Calculated properties

* CoNi4Cu2 (C2/m, #12): WC (remark: another spin order may be lower) net moment per formula unit 3.65 μB
* Hf3Si2S (Pmmn): DFT-r2SCAN magnetic moment 0.00 μB/formula unit
* KMnS2 (C2/c): DFT-r2SCAN net magnetic moment 0.00 μB/formula unit
* Ta3Au2C2 (P63/mmc): DFT-r2SCAN magnetic moment 0.00 μB/formula unit
* MgMnAuTe6 (Pca2_1, #29): DFT-r2SCAN net moment 0.00 μB/formula unit
* Ra3BaPt2 (P-3m1, #164): DFT-r2SCAN total spin moment 0.00 μB/formula unit
* Ce2Fe3Ni (R-3m): r²SCAN+rVV10 total spin moment 0.00 μB per formula unit
* Sc2CoPt (Fm-3m): DFT-r2SCAN net magnetic moment 1.0 μB/formula unit